First-principles data

SnSi₂O₆ (space group C2, No. 5)
functional: PET-MAD-S 1.6 (machine-learned potential)
conventional cell volume (18 atoms): 256.8 Å³
volume per atom: 14.27 Å³

PtSrF (space group R3̄m, No. 166)
functional: DFT (r2SCAN)
conventional cell volume (hexagonal axes): 373.3 Å³
number of formula units Z: 6